r2SCAN+rVV10 gives RhBi<sub>3</sub> (Cmcm, #63) a layer spacing in the crystal of 6.41 Å and a shortest contact between layers of 3.82 Å.

r2SCAN+rVV10 predicts that Ba<sub>8</sub>IrAu<sub>2</sub> (C2/m, #12) has a layer spacing in the crystal of 7.86 Å and a shortest contact between layers of 4.62 Å.